First-principles data

cubic MoScF₆ (#225) / r²SCAN+U / maximum integrated spin magnetization within an atomic sphere: 1.75 μB